Calculated properties

Ti<sub>2</sub>CrAg (P4/mmm) / r²SCAN / field gradient Vzz (Ti): 0.56 ×10²¹ V/m² / field gradient's asymmetry (Ti): 0.00 / quadrupole coupling size (Ti): 3.36 MHz / highest NQR line (Ti): 0.720 MHz / field gradient Vzz (Cr): 2.06 ×10²¹ V/m² / field gradient's asymmetry (Cr): 0.00
AgIrS<sub>2</sub> (R-3m) / HSE / calculated least direct gap: 2.19 eV / calculated band gap with spin-orbit coupling: 1.87 eV / density: 7.70 g/cm³ / energy above competing phases: -55 meV/atom
ReO3-type ScF<sub>3</sub>, Zr atom occupying a Sc lattice site (ZrSc) / r2SCAN with HSE06 band edges / emission width at 300 K (hole capture at charge 0): 0.74 eV
Ca<sub>3</sub>GaAs<sub>3</sub> (Pnma) / r2SCAN shifted to the HSE06 gap / calculated onset above band gap: 0.28 eV / onset of direct absorption at 10 per μm: 2.46 eV / direct absorption at 589 nm: 5.0 per μm / efficiency of an ideal solar cell 0.5 μm thick by direct absorption: 24.1 %
Mn<sub>2</sub>FeO<sub>3</sub> (Ibam) / r²SCAN / largest atomic moment: 3.91 μB / magnetisation: 0.00 T / lead of parallel spins over the best other order: -176 meV per magnetic atom
agricolaite (K<sub>4</sub>UO<sub>2</sub>(CO<sub>3</sub>)<sub>3</sub>) / HSE / magnetic moment: 0.00 μB per atom
NaYCo<sub>4</sub>O<sub>8</sub> (F-43m), -1% (001) biaxial strain / r²SCAN / energy relative to the unstrained cell: 0.602 meV/atom / mean in-plane stress, positive in tension: -0.891 GPa
Cs<sub>2</sub>Zr<sub>7</sub>CI<sub>18</sub> (R-3) / r2SCAN+rVV10 / field gradient Vzz (Cs): -1.16 ×10²¹ V/m² / field gradient's asymmetry (Cs): 0.00 / quadrupole coupling size (Cs): 0.096 MHz / highest NQR line (Cs): 0.021 MHz / field gradient Vzz (C): 0.005 ×10²¹ V/m² / field gradient's asymmetry (C): 0.00